DFT results

AgNb4P2S20 (space group C2/c) by r2SCAN+rVV10 → crystal density 3.26 g/cm3
Cu2Be2O5 (space group P-3m1) by r2SCAN → crystal density 4.88 g/cm3, formation energy with respect to competing phases 200 meV atom⁻¹, cohesive energy per atom 4.76 eV atom⁻¹, total density of states (TDOS) at EF 0.09 per eV per atom
TiNiGe (space group R3m) by r2SCAN → crystal density 6.86 g/cm3, cohesive energy per atom 5.12 eV atom⁻¹, total density of states (TDOS) at EF 0.089 per eV per atom; vs experiment: TiNiGe (NiTiSi type, Pnma): density 7.11 g/cm³ (293 K, X-ray density, X-ray diffraction)
NdTaO4 (space group P2/c, no. 13) by r2SCAN → crystal density 8.13 g/cm3, formation energy with respect to competing phases -65 meV atom⁻¹
ScRh3Ge2 (space group P63/mmc, no. 194) by r2SCAN → crystal density 9.12 g/cm3, formation energy with respect to competing phases 9 meV atom⁻¹, cohesive energy per atom 5.52 eV atom⁻¹, total density of states (TDOS) at EF 0.32 per eV per atom
CsAuHg (space group P21/c, no. 14) by r2SCAN → crystal density 8.35 g/cm3, cohesive energy per atom 1.81 eV atom⁻¹
AgOCN (space group P21/m, no. 11) by optB86b-vdW → crystal density 4.15 g/cm3, formation energy with respect to competing phases 265 meV atom⁻¹; vs experiment: density 4 g/cm³ (293 K)
W2N3 (space group Cm, no. 8) by r2SCAN → crystal density 12.52 g/cm3, formation energy with respect to competing phases -112 meV atom⁻¹, cohesive energy per atom 6.62 eV atom⁻¹, total density of states (TDOS) at EF 0.02 per eV per atom
K4WTcSb2F24 (space group Pmmm, no. 47) by r2SCAN → crystal density 3.52 g/cm3, formation energy with respect to competing phases 22 meV atom⁻¹, cohesive energy per atom 4.15 eV atom⁻¹
RbCaAt3 (space group P63/mmc) by r2SCAN → crystal density 5.037 g/cm3, avg. NN distance rNN 3.434 Å, unit-cell parameter a 8.645 Å, unit-cell edge length c 7.696 Å, mean distance between the rubidium site and the 12 closest atoms 4.435 Å
Cs2CaH2Cl2 (space group I4/mmm, no. 139) by r2SCAN+rVV10 → crystal density 3.23 g/cm3, formation energy with respect to competing phases 81 meV atom⁻¹, cohesive energy per atom 3.14 eV atom⁻¹
Al2BiSb (space group P-4m2) by r2SCAN+rVV10 → crystal density 5.24 g/cm3, formation energy with respect to competing phases 16 meV atom⁻¹, cohesive energy per atom 3.31 eV atom⁻¹
Nb5MoC3N3 (space group P3m1) by r2SCAN → crystal density 8.024 g/cm3, avg. NN distance rNN 2.211 Å, unit-cell parameter a 2.980 Å, unit-cell edge length c 17.18 Å, mean distance between the molybdenum site and the 6 closest atoms 2.194 Å
tantalum lanthanum hafnium bismuth oxide glass (Ta0.65La0.17Hf0.1Bi0.08O2.2) by r2SCAN+rVV10 (remark: a learned potential made the glass) → mass per unit volume 7.782 g/cm3, Young's modulus (Y) 84.338 GPa, avg. CN of cations 6.027, mean nearest-neighbour bond distance 2.128 Å, formation energy -3.133 eV atom⁻¹
hafnium aluminum lanthanum lutetium oxide glass (Hf0.55Al0.21La0.18Lu0.06O1.775) by r2SCAN+rVV10 (remark: a learned potential made the glass) → mass per unit volume 7.699 g/cm3, Young's modulus (Y) 126.789 GPa, avg. CN of cations 6.056, mean nearest-neighbour bond distance 2.152 Å, formation energy -3.660 eV atom⁻¹
Mn8Sb15O29(AsO4) (space group Pm, no. 6) by r2SCAN+U → crystal density 5.17 g/cm3, formation energy with respect to competing phases 15 meV atom⁻¹
CuFe2Ti3(PO4)6 (space group P1, no. 1) by r2SCAN+U → crystal density 3.37 g/cm3
Y3Cr2N6 (space group C2/m, no. 12) by r2SCAN → crystal density 5.73 g/cm3
C2N4O4Te3 (space group C2/c, no. 15) by r2SCAN+D3(BJ) → crystal density 3.833 g/cm3, avg. NN distance rNN 1.515 Å, unit-cell parameter a 14.13 Å, b lattice parameter 9.108 Å, unit-cell edge length c 8.749 Å, β (conventional cell) 125.8 degrees
zinc tin germanium oxide glass (Zn0.75Sn0.16Ge0.09O1.25) by r2SCAN+rVV10 (remark: a learned potential made the glass) → volumetric mass density 5.70 g/cm3
LiOH (space group R3m, no. 160) by PBEsol → crystal density 1.768 g/cm3, unit-cell parameter a 3.400 Å, unit-cell edge length c 6.741 Å, mean distance between the lithium site and the 6 closest atoms 2.007 Å; vs experiment: LiOH (P4/nmm): density 1.46 g/cm³
Sc2Co12P7 (space group P-6) by r2SCAN → crystal density 7.08 g/cm3
Tl2MoSe4 (space group C2, no. 5) by r2SCAN+rVV10 → crystal density 7.11 g/cm3, formation energy with respect to competing phases 49 meV atom⁻¹, cohesive energy per atom 3.56 eV atom⁻¹
MgSc7In23TcS48 (space group R3, no. 146) by r2SCAN → crystal density 4.38 g/cm3, formation energy with respect to competing phases 55 meV atom⁻¹, cohesive energy per atom 3.96 eV atom⁻¹
Al31Si (space group Pm-3m, no. 221) by r2SCAN → crystal density 2.82 g/cm3, formation energy with respect to competing phases 18 meV atom⁻¹, total density of states (TDOS) at EF 0.34 per eV per atom
Sr3PtSn3 (space group Imm2, no. 44) by r2SCAN → crystal density 6.00 g/cm3, formation energy with respect to competing phases 52 meV atom⁻¹, cohesive energy per atom 3.78 eV atom⁻¹, total density of states (TDOS) at EF 0.48 per eV per atom
TiMo2 (space group P-3m1) by r2SCAN+rVV10 → crystal density 8.51 g/cm3, formation energy with respect to competing phases 29 meV atom⁻¹, cohesive energy per atom 5.76 eV atom⁻¹, total density of states (TDOS) at EF 1.04 per eV per atom
C6H9N3Se2 (space group P21, no. 4) by HSE06+D3 → crystal density 1.760 g/cm3, avg. NN distance rNN 1.190 Å, unit-cell parameter a 6.381 Å, b lattice parameter 8.012 Å, unit-cell edge length c 10.38 Å, β (conventional cell) 89.73 degrees
V13Fe2 (space group P-1, no. 2) by r2SCAN → crystal density 6.68 g/cm3
a-(SiO2)0.701(B2O3)0.299 by r2SCAN+rVV10 (remark: a learned potential made the glass) → mass per unit volume 2.048 g/cm3, Young's modulus (Y) 40.694 GPa, avg. CN of cations 3.538, mean nearest-neighbour bond distance 1.522 Å, formation energy -2.783 eV atom⁻¹
Ag3NbSe4 (space group P-43m, no. 215) by r2SCAN+rVV10 → crystal density 5.29 g/cm3, formation energy with respect to competing phases 23 meV atom⁻¹, cohesive energy per atom 3.82 eV atom⁻¹
C3H11AlOSi (space group C2/c, no. 15) by r2SCAN+rVV10 → crystal density 1.15 g/cm3